Simulation summary

| formula | symmetry | theory | result |
|---|---|---|---|
| Ca2Ir4GeP3 | P-4m2 | r2SCAN | first-neighbor distance r(Ir–P) 2.31 Å; first-neighbor distance r(Ir–Ge) 2.41 Å; first-neighbor distance r(Ca–Ir) 3.11 Å |
| ScZrPd | Cmcm | r2SCAN | first-neighbor distance r(Sc–Pd) 2.83 Å; first-neighbor distance r(Zr–Pd) 2.91 Å |